DFT results

Formula, Space group, Method, Average of the 6 shortest interatomic distances from the V site [angstrom]
V₂S₃Se, "Pm, no. 6", r2SCAN+D3(BJ), 2.386